Task: estimate the r²SCAN result for monoclinic Y2Te4O11 (C2/c, No. 15).
Answer: distance to the convex hull 0.0 meV atom⁻¹, atomization energy per atom 4.85 eV/atom, density 5.80 g/cm^3 and formation energy per atom including spin-orbit coupling -1.982 eV/atom